Calculated properties

## Sr4BiI5 (space group C2/m), interstitial H
HSE06 results
(−/+) defect level above the top of the valence band: 0.66 eV
(−/+) defect level below the bottom of the conduction band: 1.32 eV